Computed values

With r2SCAN+rVV10, we obtain for C6H7BrO4 (space group P21) a single-crystal elastic constant C44 of 7.8 GPa, a single-crystal elastic constant C55 of 3.8 GPa, a single-crystal elastic constant C66 of 2.9 GPa, a single-crystal elastic constant C15 of 0.6 GPa, a single-crystal elastic constant C25 of 1.4 GPa and a single-crystal elastic constant C35 of -0.7 GPa.
With r²SCAN, we obtain for CuTcO4 (space group Cmcm) a single-crystal elastic constant C44 of 32.2 GPa, a single-crystal elastic constant C55 of 9.9 GPa and a single-crystal elastic constant C66 of 21.8 GPa.
With r²SCAN, we obtain for ScRhZn11 (space group C2/m) a single-crystal elastic constant C11 of 168 GPa, a single-crystal elastic constant C12 of 72.4 GPa, a single-crystal elastic constant C13 of 70.8 GPa, a single-crystal elastic constant C22 of 150 GPa, a single-crystal elastic constant C23 of 93.2 GPa and a single-crystal elastic constant C33 of 161 GPa.
Calculations on MgTi2VO6 (space group R3) with r2SCAN+U yield a single-crystal elastic constant C11 of 319 GPa, a single-crystal elastic constant C12 of 136 GPa, a single-crystal elastic constant C13 of 121 GPa, a single-crystal elastic constant C33 of 283 GPa, a single-crystal elastic constant C44 of 81.8 GPa and a single-crystal elastic constant C14 of 7.8 GPa.